DFT results

| formula | symmetry | system | functional | remark | result |
|---|---|---|---|---|---|
| BeSnAsP | I2₁2₁2₁ | - | r2SCAN shifted to the HSE06 gap | - | refractive index in the long-wavelength limit 3.20; electronic contribution to the dielectric constant 10.2; refractive index at 589 nm 3.74; static electronic birefringence 0.145; 589 nm birefringence 0.285; absorption threshold for vertical transitions at α = 1 μm⁻¹ 2.16 eV |
| C₈H₉NO₃ | P-1 | - | r2SCAN+rVV10 | - | hull distance 186 meV per atom; atomisation energy per atom 4.92 eV per atom; D_calc 1.55 g/cm^3 |
| MnAu₂ | I4/mmm | - | r2SCAN | - | K_0 131 GPa |
| pyrite-type MgTe2 | Pa-3 | F on Te's site, in the growth that favours it most | r2SCAN+rVV10 with HSE06 band edges | - | E_f(q = -1, E_F = E_VBM) 2.70 eV |
| C2H8ClN5O | P-1 | - | r2SCAN | - | band gap E_g neglecting spin-orbit coupling (r2SCAN) 4.72 eV |
| Hf₂TaGe₆ | C222 | - | r2SCAN | - | modulus of elasticity in shear 106 GPa; elastic modulus (E) 253 GPa; transverse contraction ratio 0.20; D_calc 10.6 g/cm^3; bulk modulus under hydrostatic loading 138 GPa; universal anisotropy index A^U 0.15 |
| SrLa₂S₂F₄ | I4/mmm | - | r2SCAN | - | K_0 92 GPa |
| TlGa₃Cl₈ | C2/m | - | r2SCAN+rVV10 | - | splitting of the top two valence bands 0.44 eV |
| Ag₆TeS₂ | C2/c | - | r2SCAN | - | m_e* 0.18 m_0 |
| BiMgIn2O6 | R3 | - | r2SCAN | - | average Bader volume per Bi atom 15.6 Å³; average Bader volume per Mg atom 5.0 Å³; average Bader volume per In atom 12.1 Å³; average Bader volume per O atom 13.9 Å³ |
| Ti2TaNbBi2 | P21/m | 2 + 2 superlattice | rSCAN | doubtful: the average over energy may be far from the value at the Fermi level itself, and can even change the other way | DOS near E_F (about ±0.4 eV) 0.636 states/eV per atom |
| TiHf₄NbC₆ | P3m1 | W-on-Hf substitution (W_Hf) (site 1 of 4), substituted fraction x = 1/16 | PBEsol | - | DOS near E_F (about ±0.4 eV) 0.219 states/eV per atom |